Simulation summary

PBEsol+DMFT at 600 K with a fixed double counting gives MnRuGa6 [Cmmm] (double counting: fixed, kelvin: 600) a magnetic-ion contribution to the states at the poorer edge of the DMFT gap (0 if there is no gap or a wide band sets it) of 0.00 %.
PBEsol+DMFT at 600 K predicts that BaVO3 [Pm-3m] has a magnetic-ion contribution to the states at the poorer edge of the DMFT gap (0 if there is no gap or a wide band sets it) of 0.00 %.
r2SCAN+DMFT at 600 K gives ZnMnS2 [P3m1] a magnetic-ion contribution to the states at the poorer edge of the DMFT gap (0 if there is no gap or a wide band sets it) of 0.00 %.
r2SCAN+DMFT at 600 K gives PbNi2HfO6 [R3] (double counting: following, bands: r2scan, kelvin: 600) a magnetic-ion contribution to the states at the poorer edge of the DMFT gap (0 if there is no gap or a wide band sets it) of 1 %.
r2SCAN+DMFT at 600 K with a fixed double counting predicts that Co3Si5 [R-3m] (double counting: fixed, bands: r2scan, kelvin: 600) has a magnetic-ion contribution to the states at the poorer edge of the DMFT gap (0 if there is no gap or a wide band sets it) of 0.00 %.
r2SCAN+DMFT at 600 K with no U on the anions gives Li2NiO2 [P-3m1] (double counting: following, bands: r2scan, kelvin: 600) a magnetic-ion contribution to the states at the poorer edge of the DMFT gap (0 if there is no gap or a wide band sets it) of 0.00 %.
r2SCAN+DMFT at 600 K with a fixed double counting predicts that TiTaSi [Fddd] has a magnetic-ion contribution to the states at the poorer edge of the DMFT gap (0 if there is no gap or a wide band sets it) of 0.00 %.
r2SCAN+DMFT at 600 K predicts that Nb2VO3 [P4mm] (double counting: following, bands: r2scan, kelvin: 600) has a magnetic-ion contribution to the states at the poorer edge of the DMFT gap (0 if there is no gap or a wide band sets it) of 0.00 %.
PBEsol+DMFT at 600 K with a fixed double counting predicts that full-Heusler Co2FeSn has a magnetic-ion contribution to the states at the poorer edge of the DMFT gap (0 if there is no gap or a wide band sets it) of 0.00 % and a DMFT lasting moment m averaged over the Fe sites of 2.64 μB.
r2SCAN+DMFT at 600 K predicts that ZrNbO4 [I4_1md] (double counting: following, bands: r2scan, kelvin: 600) has a magnetic-ion contribution to the states at the poorer edge of the DMFT gap (0 if there is no gap or a wide band sets it) of 0.00 %.
r2SCAN+DMFT at 600 K with a fixed double counting predicts that Y2Fe2GaGe2Si [P1] (double counting: fixed, bands: r2scan, kelvin: 600) has a magnetic-ion contribution to the states at the poorer edge of the DMFT gap (0 if there is no gap or a wide band sets it) of 0.00 %.
r2SCAN+DMFT at 600 K with a fixed double counting gives Li7Ni2N3 [P-3m1] (double counting: fixed, bands: r2scan, kelvin: 600) a magnetic-ion contribution to the states at the poorer edge of the DMFT gap (0 if there is no gap or a wide band sets it) of 0.00 %.
r2SCAN+DMFT at 600 K with a fixed double counting gives LaCoGeN [P4/nmm] a magnetic-ion contribution to the states at the poorer edge of the DMFT gap (0 if there is no gap or a wide band sets it) of 0.00 %.
r2SCAN+DMFT at 600 K with a fixed double counting predicts that MnNb4Te4 [P4/m] (double counting: fixed, bands: r2scan, kelvin: 600) has a magnetic-ion contribution to the states at the poorer edge of the DMFT gap (0 if there is no gap or a wide band sets it) of 0.00 %.
r2SCAN+DMFT at 600 K with a fixed double counting gives Co2Si-type Ni2Ge a magnetic-ion contribution to the states at the poorer edge of the DMFT gap (0 if there is no gap or a wide band sets it) of 0.00 %.
r2SCAN+DMFT at 600 K with a fixed double counting predicts that CoNi5Si3 [Amm2] (double counting: fixed, bands: r2scan, kelvin: 600) has a magnetic-ion contribution to the states at the poorer edge of the DMFT gap (0 if there is no gap or a wide band sets it) of 0.00 %.
r2SCAN+DMFT at 600 K with a fixed double counting predicts that Sr9Ni2Pd19 [R-3m] has a magnetic-ion contribution to the states at the poorer edge of the DMFT gap (0 if there is no gap or a wide band sets it) of 0.00 %.
PBEsol+DMFT at 600 K with a fixed double counting predicts that FeRhBe2 [Fm-3m] (double counting: fixed, bands: pbesol, kelvin: 600) has a magnetic-ion contribution to the states at the poorer edge of the DMFT gap (0 if there is no gap or a wide band sets it) of 0.00 %.
r2SCAN+DMFT at 600 K with a fixed double counting predicts that Sc3Co3RuPd2In3 [Imm2] (double counting: fixed, bands: r2scan, kelvin: 600) has a magnetic-ion contribution to the states at the poorer edge of the DMFT gap (0 if there is no gap or a wide band sets it) of 0.00 %.